compound & symmetry & method & remark & result \\
\hline
CsRbV2Br8 & R-3 & hybrid DFT (HSE06) & - & magnitude of the largest V magnetic moment within atomic spheres 1.75 μ_B \\
CaAu$_{4}$Bi$_{4}$ & #87 & r²SCAN+rVV10 & - & shear modulus 9.4 GPa; E 26.6 GPa; Poisson ratio (ν) 0.42; density 11.7 g/cm³; incompressibility K 52.4 GPa; universal anisotropy index A^U 2.6 \\
lithium(100)/zinc silicon arsenide (100) stack & - & r²SCAN+rVV10 & - & shortest film–substrate distance 2.49 Å; dipole-induced potential shift at the interface -1.17 eV \\
NiPtCu & #129 & DFT (r2SCAN) & - & m(Ni) 0.88 μ_B; m(Pt) 0.15 μ_B \\
TiMoS$_{3}$Te & #156 & revTPSS & doubtful: it includes the strain energy of another functional's geometry & formation energy per atom -0.88 eV atom⁻¹ \\
HfZrCTe & #186 & DFT (r2SCAN) & - & electronic density of states N(E$_{F}$) with SO coupling 0.20 per eV per atom \\
Ti2Co5BeB2 & P4/mbm & DFT (r2SCAN) & - & incompressibility 220 GPa \\
LaSc$_{2}$Zr & #160 & DFT (r2SCAN) & - & ħω_p 3.08 eV; rms Fermi velocity ⟨v_F²⟩^(1/2) 3.04 ×10⁵ m/s; product of electrical resistivity ρ and carrier mean free path λ 16.7 ×10⁻¹⁶ Ω m²; lowest Drude plasma frequency 1.99 eV; maximum plasma energy ħω_p 3.50 eV; ρ$_{0λ}$ along the best axis 13.4 ×10⁻¹⁶ Ω m² \\